First-principles data

With r²SCAN, we obtain for orthorhombic NiCu3 in Pmmm a median phonon energy weighted by contribution to the resistivity at 77 K of 19 meV.